DFT results

| formula | symmetry | system | functional | remark | result |
|---|---|---|---|---|---|
| AuLaPdRh | Pmmm, #47 | - | DFT-r2SCAN | - | Vzz at the Pd nucleus -11.4 ×10²¹ V/m²; ηQ(Pd) 0.08; magnitude of the Pd quadrupole coupling constant 182 MHz; Pd NQR frequency ν_NQR (highest line) 54.4 MHz |
| Am2Cl8Cs3 | P-1, #2 | - | r2SCAN+rVV10 | - | volume 35.0 A^3/atom |
| In4SiS4 | Cc | - | DFT-r2SCAN | signs depend on the cell's orientation | second-order non-linear optical coefficient d33 35.6 pm/V; second-order non-linear optical coefficient d11 26.7 pm/V; second-order non-linear optical coefficient d32 -8.90 pm/V; second-order non-linear optical coefficient d31 -8.47 pm/V; second-order non-linear optical coefficient d13 8.00 pm/V; second-order non-linear optical coefficient d12 -2.98 pm/V |
| film of TiAl(101) on AlF3(10−10) | - | - | r2SCAN+rVV10 with HSE06 band edges | - | Ec − EF at the interface 2.95 eV |
| amorphous Se-Ge (29 at.% Ge, balance Se) | - | - | r2SCAN+rVV10 | a learned potential made the glass; its conductivities tend to be high | k_min(300 K) in the Cahill-Pohl model 0.24 W/(m K); κ_min (Cahill-Pohl, high-T limit) 0.24 W/(m K); longitudinal wave velocity 2.07 km/s; shear-wave velocity VS 1.14 km/s |
| Pd4SiZn3 | I4/mmm, #139 | - | DFT-r2SCAN | - | (ρλ)_max (worst transport axis) 9.15 ×10⁻¹⁶ Ω m² |
| film of Ti(0001) on TaB(101) | - | - | r2SCAN+rVV10 | - | interfacial distance 1.70 angstrom |
| Br2ClHo | C2/m, #12 | - | r2SCAN+rVV10 | - | shortest Ho–Cl bond length 2.62 angstrom; shortest Ho–Br bond length 2.78 angstrom |
| CrIn2O8Sb | Cmmm, #65 | - | r2SCAN+U | - | volume 11.7 A^3/atom |
| AgAl4Cu2 | Fmm2, #42 | - | DFT-r2SCAN | - | volume 14.6 A^3/atom |
| HgThV2O8 | I-4m2 | - | DFT-r2SCAN | - | density of states effective mass for electrons 1.5 m_0; electron effective density of states (Nc) at room temperature 4.8e+19 cm⁻³; energy offset of the second conduction band from the first 0.50 eV; valence-band hole effective mass 8.0 m_0; density of states effective mass of holes 14 m_0; NV (300 K) 1.4e+21 cm⁻³ |
| scheelite O4SrW | - | Cl_O, in the growth regime where the defect forms most readily | r2SCAN with HSE06 band edges | - | formation energy with the Fermi level at midgap 1.36 eV |
| Al4CuPt2 | P4/mmm, #123 | - | PET-MAD-S 1.6 (machine-learned potential) | - | lowest optical-branch frequency at the BZ center (negative for an imaginary mode) 88.66 cm^-1 |
| AgLa2O4 | I4/mmm, #139 | - | DFT-r2SCAN | - | shortest Ag–O bond length 2.08 angstrom; shortest La–O bond length 2.41 angstrom |
| In2Ti3V | Cmmm, #65 | - | DFT-r2SCAN | - | calculated band gap Eg 0.00 eV |
| Au2BaBiSb | P21/m, #11 | - | r2SCAN+rVV10 | - | occupation n_5p per Ba atom 6.0; band center ε_5p − EF of occupied Ba states -14.06 eV; occupation n_5d per Au atom 9.7; band center ε_5d − EF of occupied Au states -4.88 eV; occupation n_6s per Bi atom 1.9; band center ε_6s − EF of occupied Bi states -11.20 eV |
| Ga4IrPd3Sr2 | P-4m2, #115 | - | DFT-r2SCAN | - | ħω_p 4.05 eV; Fermi velocity vF (rms) 5.50 ×10⁵ m/s; ρλ 17.6 ×10⁻¹⁶ Ω m²; lowest Drude plasma frequency 3.35 eV; maximum plasma frequency 4.36 eV; ρλ product along the best axis 14.7 ×10⁻¹⁶ Ω m² |
| H7Mg3Re(10-10) | P63/mmc, #194 | top layer Mg2H3, then 4 H | DFT-r2SCAN | - | out-of-plane displacement of outer magnesium atoms (positive away from the slab centre) -0.32 angstrom; out-of-plane displacement of outer hydrogen atoms (positive away from the slab centre) 0.11 angstrom |
| GeHfS6Zr | P3m1, #156 | cell parameters taken from ZrTiGeS6 | r2SCAN+rVV10 | - | lowest optical-branch frequency at the BZ center (negative for an imaginary mode) 25.79 cm^-1 |
| Ca2SnBiN | P4/mmm | - | DFT-r2SCAN | - | Vzz at the Ca nucleus -7.23 ×10²¹ V/m²; ηQ(Ca) 0.14; magnitude of the Ca quadrupole coupling constant 7.13 MHz; Ca NQR frequency ν_NQR (highest line) 1.53 MHz; Vzz at the Sn nucleus -2.67 ×10²¹ V/m²; ηQ(Sn) 0.00 |
| CuIn3La12 | P4/mmm, #123 | - | DFT-r2SCAN | - | occupation n_5s per In atom 1.2; band center ε_5s − EF of occupied In states -5.14 eV; occupation n_5p per In atom 2.1; band center ε_5p − EF of occupied In states -1.17 eV |
| AgCa2Pd3Sn4 | P-4m2, #115 | - | DFT-r2SCAN | metallic, and in good metals electrons carry most of the heat | vl 3.70 km/s; sound velocity vT (shear mode) 1.39 km/s; mean sound velocity vm 1.57 km/s; θD 166 K; minimum lattice thermal conductivity κ_min 0.45 W/(m K) |
| Ho2(C2O4)(HPO3)2·4H2O | P-1, #2 | - | DFT-r2SCAN | - | density of states effective mass for electrons 11 m_0; electron effective density of states (Nc) at room temperature 9e+20 cm⁻³; energy offset of the second conduction band from the first 2.46 eV; valence-band hole effective mass 12 m_0; density of states effective mass of holes 12 m_0; NV (300 K) 1.1e+21 cm⁻³ |
| Mo6Ta | R-3, #148 | - | DFT-r2SCAN | - | unscreened intraband plasma energy 7.36 eV; smallest eigenvalue of the unscreened plasma frequency tensor 7.30 eV; lowest-energy plasmon 11.11 eV; −ε1/ε2 at 633 nm 0.05; fraction of incident sunlight absorbed by an opaque specimen 34 %; visible light transmittance of a 10 nm film 15 % |